Computed values

Within LAK, SiS₂ (space group Pna2₁, No. 33) is found to have a theoretical band gap E_g of 3.80 eV.

Within HSE, I2BrCl (space group Cmc21) is found to have a theoretical band gap E_g of 2.62 eV.

Within DD-r2SCANH, Si₂H₇NS (space group Cc, No. 9) (+0.75% biaxial strain in the (001) plane) is found to have a theoretical band gap E_g of 5.21 eV.

CaZrGeO₅ (space group P1̄, No. 2) was studied in HSE, where its theoretical band gap E_g equals 5.63 eV.